Computed values

Within vdW-DF2, YLaSbO2 [I4mm] is found to have a formation energy of -2.96 eV/atom.
Within PBEsol, CuNiCo [I4mm] is found to have a lowest optical phonon at the zone centre (negative if imaginary) of 168.5 cm⁻¹.
CaNi5Si3 [Cmcm] was studied in r2SCAN, where its interband ε2 (0.5 eV) equals 69, its interband ε2 (0.75 eV) equals 45, its interband ε2 (1 eV) equals 34, its interband ε2 (1.25 eV) equals 37, its interband ε2 (1.5 eV) equals 25 and its interband ε2 (2 eV) equals 18.
A native tellurium interstitial (Te_{i}) in ordered Cd0.5Zn0.5Te [P-4m2] (optimal growth conditions for forming the defect) was studied in r2SCAN+rVV10 with HSE06 band edges, where its formation energy with Fermi level at valence band top (charge +2) equals 1.59 eV, its formation energy with Fermi level at valence band top (charge +1) equals 1.54 eV, its formation energy with Fermi level at valence band top (charge 0) equals 1.78 eV, its formation energy with Fermi level at valence band top (charge -1) equals 3.87 eV and its formation energy with Fermi level at valence band top (charge -2) equals 6.01 eV.
CaAsP [Cc] was studied in r2SCAN, where its formation energy equals -0.85 eV/atom.
ZnCu2Ba [R3m] was studied in r2SCAN, where its interband ε2 (3 eV) equals 5.5 and its interband ε2 (5 eV) equals 4.0.
Within r2SCAN, Al2BN3 [P21] is found to have a formation energy of -1.34 eV/atom.
MgCuO2 [I4_1/amd] (absolute temperature 300 K) was studied in r2SCAN, where its median speed (heat carriers along the worst direction) equals 2.4 km/s and its median lifetime (heat carriers along the worst direction) equals 17 ps.
Within PBE0, Ba on Hf's site next to In on Hf's site in monoclinic HfO2 [P21/c] is found to have a metastable transition level above valence band (-2/-3) of 2.46 eV.
Within PBEsol, LaAcK2S4 [P2/m] (remark: doubtful) is found to have an electron effective mass of 0.65 m_e.
Within r2SCAN+rVV10, Tl3TeCl7 [Cm] is found to have a hole mass (at 2° from a) of 0.76 m_e, a hole mass (along b) of 1.6 m_e and a hole mass (at 2° from the normal to the ab plane) of 4.2 m_e.
InAlGa2Se6 [Cm] was studied in TM, where its calculated band gap equals 1.67 eV.
Within r2SCAN+rVV10, L12 NbRh3(100) on a cubic CdF2(111) substrate, fit 3 is found to have a shortest distance across of 1.96 Å and an interface dipole of -0.188 eV.
C3H9AsN6O4 [P-1] was studied in r2SCAN+rVV10, where its electron effective mass equals 1.20 m_e.
Ti2MnNiO6 [R3] (absolute temperature 600 K) was studied in r2SCAN+U, where its median free path (heat carriers) equals 23 nm, its median speed (heat carriers) equals 3.9 km/s and its median lifetime (heat carriers) equals 4.6 ps.
Within r2SCAN+rVV10, glassy SiN0.075 (2.479 g/cm3) (remark: a learned potential made the glass; this method failed its lab check; its conductivities tend to be low) is found to have a Allen-Feldman thermal conductivity (100 K) of 0.456 W/(m K), a Allen-Feldman thermal conductivity (150 K) of 0.607 W/(m K), a Allen-Feldman thermal conductivity (200 K) of 0.695 W/(m K), a Allen-Feldman thermal conductivity (250 K) of 0.747 W/(m K), a Allen-Feldman thermal conductivity (400 K) of 0.816 W/(m K) and a Allen-Feldman thermal conductivity (500 K) of 0.835 W/(m K).